| Crystal | Space group | Theory | Remark | Result | lab value |
|---|---|---|---|---|---|
| Tc4Si7 | P-4c2 | r2SCAN meta-GGA | - | formation energy relative to the convex hull 13 meV/atom; cohesive energy per atom 5.80 eV atom⁻¹; mass per unit volume 6.58 g/cm^3 | TcSi1.750 (alloy, P-4c2): density = 6.605 g/cm³ (X-ray) |
| BaPbSn2Cl8 (barium lead tin chloride) | P-1, triclinic | r2SCAN+rVV10 | - | formation energy relative to the convex hull 77 meV/atom; cohesive energy per atom 3.55 eV atom⁻¹; mass per unit volume 3.78 g/cm^3; formation energy with SOC -1.624 eV atom⁻¹ | - |
| orthorhombic zinc monoantimonide | Pbca, orthorhombic | r2SCAN meta-GGA | - | formation energy relative to the convex hull 1 meV/atom; cohesive energy per atom 2.08 eV atom⁻¹; mass per unit volume 6.36 g/cm^3; formation energy with SOC -0.070 eV atom⁻¹ | density = 6.33 g/cm³ (orthorhombic, 298 K), formation enthalpy = -3.6 kcal/mol (298 K) |
| K2PmYO4 (potassium promethium yttrium oxide) | P2/m, monoclinic | r2SCAN meta-GGA | 4f levels left out | formation energy relative to the convex hull 7 meV/atom; mass per unit volume 4.67 g/cm^3 | - |
| La2MgO4 (lanthanum magnesium oxide) | I4/mmm, tetragonal | r2SCAN meta-GGA | - | formation energy relative to the convex hull 42 meV/atom; cohesive energy per atom 6.43 eV atom⁻¹; mass per unit volume 6.40 g/cm^3 | - |
| C14H21NO3Si | P-1, triclinic | r2SCAN+rVV10 | - | formation energy relative to the convex hull 315 meV/atom; cohesive energy per atom 4.54 eV atom⁻¹; mass per unit volume 1.26 g/cm^3 | - |
| FrAuBr3 (francium gold bromide) | I4/mmm, tetragonal | r2SCAN+rVV10 | - | formation energy relative to the convex hull 0.0 meV/atom; mass per unit volume 6.49 g/cm^3; formation energy with SOC -1.004 eV atom⁻¹ | - |
| CaMg2Ti2O7 (calcium magnesium titanium oxide) | Imm2, orthorhombic | r2SCAN meta-GGA | - | formation energy relative to the convex hull 67 meV/atom; cohesive energy per atom 6.11 eV atom⁻¹; mass per unit volume 3.73 g/cm^3 | - |
| Cs2Np2(PO4)F7 | P2_1/c, monoclinic | r2SCAN meta-GGA | - | formation energy relative to the convex hull 0.0 meV/atom; cohesive energy per atom 5.38 eV atom⁻¹; mass per unit volume 6.11 g/cm^3; formation energy with SOC -3.444 eV atom⁻¹ | - |
| Rb2NaCdCl5 (rubidium sodium cadmium chloride) | Cmc2_1, orthorhombic | r2SCAN+rVV10 | - | formation energy relative to the convex hull 52 meV/atom; cohesive energy per atom 3.14 eV atom⁻¹; mass per unit volume 3.18 g/cm^3 | - |
| Li6CuCl8 (lithium copper chloride) | I4/mmm, tetragonal | r2SCAN+U | - | formation energy relative to the convex hull 10 meV/atom; mass per unit volume 2.42 g/cm^3 | - |
| CsNa2HgF6 (cesium sodium mercury fluoride) | C2/m, monoclinic | r2SCAN meta-GGA | - | formation energy relative to the convex hull 67 meV/atom; cohesive energy per atom 3.13 eV atom⁻¹; mass per unit volume 5.15 g/cm^3; formation energy with SOC -2.283 eV atom⁻¹ | - |
| intermetallic RbK5Bi2 | P3m1, trigonal | r2SCAN+rVV10 | - | formation energy relative to the convex hull 11 meV/atom; cohesive energy per atom 1.82 eV atom⁻¹; mass per unit volume 3.22 g/cm^3; formation energy with SOC -0.496 eV atom⁻¹ | - |
| PdGeTeO6 | P-31c, trigonal | r2SCAN meta-GGA | - | formation energy relative to the convex hull 30 meV/atom; cohesive energy per atom 4.15 eV atom⁻¹; mass per unit volume 6.50 g/cm^3; formation energy with SOC -1.113 eV atom⁻¹ | - |
| Ca2ZnSnF8 (calcium zinc tin fluoride) | P2/m, monoclinic | r2SCAN meta-GGA | - | formation energy relative to the convex hull 101 meV/atom; cohesive energy per atom 4.60 eV atom⁻¹; mass per unit volume 4.27 g/cm^3; formation energy with SOC -3.270 eV atom⁻¹ | - |
| S2ICl | P-1, triclinic | r2SCAN+rVV10 | - | formation energy relative to the convex hull 78 meV/atom; cohesive energy per atom 2.29 eV atom⁻¹; mass per unit volume 3.03 g/cm^3; formation energy with SOC -0.065 eV atom⁻¹ | - |